DFT results

r²SCAN gives Sc3ZrNi4 (space group R-3m) a calculated E<sub>gap</sub> of 0.00 eV.